DFT results

tetragonal cadmium telluride (P4/nmm) by r2SCAN+rVV10 => exfoliation energy 18.0 meV/Å²
rhombohedral RbCsO (R-3m) by rev-vdW-DF2 => exfoliation energy 8.4 meV/Å²
monoclinic TiSeBr (P21/m) by r2SCAN+rVV10 => exfoliation energy 17.4 meV/Å²
monoclinic Sc2YSe3Cl3 (P2/c) by r2SCAN+rVV10 => exfoliation energy 14.2 meV/Å²
orthorhombic lithium metaborate (Aem2) by r2SCAN+rVV10 => exfoliation energy 22.6 meV/Å²
monoclinic ZrH2Si2O5 (C2) by r2SCAN+D4 => exfoliation energy 11.9 meV/Å²
orthorhombic TlOBr (Pmmn) by vdW-DF3-opt2 => exfoliation energy 14.1 meV/Å²
Mg2OF2 (P-3m1) by r2SCAN+rVV10 => exfoliation energy 18.7 meV/Å²
trigonal palladium dioxide (P-3m1) by rev-vdW-DF2 => exfoliation energy 20.4 meV/Å²
orthorhombic boron oxyfluoride (Pmn21), orbitals: B F O by r2SCAN+D4 => exfoliation energy 12.8 meV/Å², share of B s at the top of a free layer's filled states 0.0 %, share of B p at the top of a free layer's filled states 0.0 %, share of F s at the top of a free layer's filled states 0.0 %, share of F p at the top of a free layer's filled states 92 %, share of O s at the top of a free layer's filled states 0.0 %
BeBrF (P21/c) by r2SCAN+rVV10 => exfoliation energy 7.6 meV/Å²
rhombohedral SrGe2Br6 (R3) by rev-vdW-DF2 => exfoliation energy 17.8 meV/Å²
triclinic MgSiF6·2H2O (P-1) by r2SCAN+rVV10 => exfoliation energy 22.9 meV/Å²
tetragonal chromium(II) chloride (P-4m2) by r2SCAN+rVV10 => exfoliation energy 15.4 meV/Å²
orthorhombic Pb2BF6I (Cmm2) by optB86b-vdW => exfoliation energy 21.5 meV/Å²
BiSbTe3 (R3m) by r2SCAN+rVV10 => exfoliation energy 19.4 meV/Å², exfoliation energy without the dispersion term 5.2 meV/Å²
CuNbS3 (C2/m) by r2SCAN+rVV10 => exfoliation energy 20.6 meV/Å²
trigonal bismuth selenoiodide (P3m1) by r2SCAN+rVV10 => exfoliation energy 15.1 meV/Å²
3R-zirconium dichloride (R3m) by r2SCAN+rVV10 => exfoliation energy 16.4 meV/Å², depth of a free layer's highest filled level below the vacuum's 4.20 eV, net moment of a free layer 0 μB per nm², theoretical excess of a free layer's least direct gap over its band gap 0.60 eV, theoretical excess of a free layer's band gap over the crystal's 0.17 eV
rhombohedral AlGeTe (R-3m) by r2SCAN+rVV10 => exfoliation energy 14.0 meV/Å²
monoclinic P2Te3 (Cm) by r2SCAN+D4 => exfoliation energy 13.0 meV/Å²
tetragonal tellurium dioxide (P-421m) by r2SCAN+D4 => exfoliation energy 17.5 meV/Å²
Cu2S (P4212) by r2SCAN+rVV10 => exfoliation energy 29.7 meV/Å²
MnI2 (P-3m1) by r2SCAN+rVV10 => exfoliation energy 13.1 meV/Å²